Simulation summary

1. SmRb3Cl6 (space group P2_1/c, monoclinic): r2SCAN+rVV10 m$_{e}$* along b 7.2 mₑ, electron effective mass at 12° from the normal to the ab plane 10 mₑ, electron effective mass at 12° from the a axis 20 mₑ
2. barium nickel uranium sulfide BaNiUS$_{3}$ (space group Cmcm): r2SCAN m$_{e}$*[100] 1.6 mₑ, electron effective mass along [001] 2.9 mₑ, m$_{e}$* along b 4.5 mₑ
3. C9H12F9OP (space group R3c): r2SCAN+rVV10 effective mass of electrons in the (001) plane 1.4 mₑ, electron effective mass along [001] 0.96 mₑ
4. lithium platinum chromium oxide Li$_{4}$PtCrO$_{6}$ (space group C2): r2SCAN effective mass of electrons at an angle of 2° to the crystallographic c axis 3.5 mₑ, effective mass of electrons at an angle of 2° to the normal of the (100) plane 5.8 mₑ, m$_{e}$* along b 6.0 mₑ
5. potassium gold arsenide K$_{5}$AuAs$_{2}$ (space group P6$_{3}$/mmc): r2SCAN+rVV10 effective mass of electrons in the (001) plane 0.35 mₑ, electron effective mass along [001] 0.20 mₑ
6. OsSrKO4 (space group I4mm, tetragonal): r2SCAN effective mass of electrons in the (001) plane 0.53 mₑ
7. Cs2RbNbTe4 (space group I-42m): r2SCAN+rVV10 effective mass of electrons in the (001) plane 0.86 mₑ, electron effective mass along [001] 1.2 mₑ
8. NiTeSe$_{2}$ (space group P2$_{1}$): r2SCAN+rVV10 m$_{e}$* along b 0.30 mₑ, effective mass of electrons at an angle of 17° to the crystallographic c axis 0.45 mₑ, effective mass of electrons at an angle of 17° to the normal of the (100) plane 2.2 mₑ
9. cesium iron aluminum selenide Cs$_{2}$FeAlSe$_{4}$ (space group C2): r2SCAN+rVV10 conduction-band effective mass at 13° from [10$\bar{1}$] 12 mₑ, m$_{e}$* along b 34 mₑ
10. Na$_{4}$In$_{3}$AsS$_{8}$ (space group R$\bar{3}$m): r2SCAN effective mass of electrons in the (001) plane 0.38 mₑ, electron effective mass along [001] 0.67 mₑ
11. RbAg2YCl6 (space group R3): r2SCAN+rVV10 effective mass of electrons in the (001) plane 0.45 mₑ, electron effective mass along [001] 0.43 mₑ
12. Rb2Li2SrF7 (space group C2/m): r2SCAN effective mass of electrons at an angle of 19° to the crystallographic c axis 32 mₑ
13. K$_{2}$MnP$_{2}$S$_{7}$ (space group P$\bar{1}$): r2SCAN+rVV10 electron effective mass at 5° from the a axis 0.90 mₑ, electron effective mass at 16° from the normal to the ac plane 4.7 mₑ
14. Ca$_{2}$SiS$_{4}$ (calcium thiosilicate) (space group Ama2): r2SCAN m$_{e}$* along b 0.82 mₑ, electron effective mass along [001] 1.0 mₑ, m$_{e}$*[100] 1.5 mₑ
15. silver gold aluminum fluoride Ag$_{2}$AuAlF$_{6}$ (space group C2/m): r2SCAN effective mass of electrons at an angle of 2° to the normal of the (100) plane 0.56 mₑ, m$_{e}$* along b 1.5 mₑ, effective mass of electrons at an angle of 2° to the crystallographic c axis 2.7 mₑ
16. SrN$_{2}$ (strontium diazenide) (space group P4$_{2}$/mnm): r2SCAN effective mass of electrons in the (001) plane 1.4 mₑ, electron effective mass along [001] 0.81 mₑ
17. nickel protactinium oxide Ni$_{3}$PaO$_{6}$ (space group R3): r2SCAN+U effective mass of electrons in the (001) plane 2.3 mₑ, electron effective mass along [001] 0.91 mₑ
18. KMg(NH)(NH$_{2}$) (space group Pnma): r2SCAN electron effective mass along [001] 0.41 mₑ, m$_{e}$* along b 0.44 mₑ, m$_{e}$*[100] 0.45 mₑ
19. CaLu2O4 (space group Pnma): r2SCAN m$_{e}$* along b 0.56 mₑ, electron effective mass along [001] 0.85 mₑ, m$_{e}$*[100] 1.4 mₑ
20. barium zirconium selenide Ba$_{4}$ZrSe$_{6}$ (space group R$\bar{3}$c): r2SCAN+rVV10 effective mass of electrons in the (001) plane 12 mₑ, electron effective mass along [001] 0.58 mₑ
21. Yb$_{2}$Ti(BO$_{3}$)$_{2}$ (space group C2/m): r2SCAN+U electron effective mass at 22° from the normal to the ab plane 0.80 mₑ, conduction-band effective mass at 2° from [10$\bar{1}$] 1.1 mₑ, m$_{e}$* along b 2.2 mₑ
22. calcium titanium tantalum oxide Ca$_{2}$TiTaO$_{6}$ (space group P2$_{1}$/m): r2SCAN+U electron effective mass along [101] 0.60 mₑ, m$_{e}$* along b 0.62 mₑ
23. cesium lithium manganese selenide CsLiMnSe$_{2}$ (space group I$\bar{4}$m2): r2SCAN+rVV10 effective mass of electrons in the (001) plane 1.1 mₑ, electron effective mass along [001] 11 mₑ
24. thallium promethium yttrium sulfide Tl$_{4}$Pm$_{3}$YS$_{8}$ (space group R$\bar{3}$m): r2SCAN+rVV10 effective mass of electrons in the (001) plane 0.76 mₑ, electron effective mass along [001] 6.8 mₑ